DFT results

I-42m Cu2CdGeTe4(110) on I4mm Pb2ZrTiO6(100) [perovskite (110)] by r2SCAN+rVV10 → shortest distance across the interface 1.88 Å
I41md NbAs(101)/F-43m GaSb(110) stack by r2SCAN+rVV10 → shortest distance across the interface 2.56 Å, potential step due to the interface dipole 0.329 eV
P-6m2 WC(10-10)/Fm-3m Li3Sb(100) stack by r2SCAN+rVV10 → shortest distance across the interface 2.18 Å, potential step due to the interface dipole 3.26 eV
Pmmn Cu3Al(021) on Pnma BaCu2S2(100) by r2SCAN+rVV10 → shortest distance across the interface 2.31 Å, potential step due to the interface dipole 0.05 eV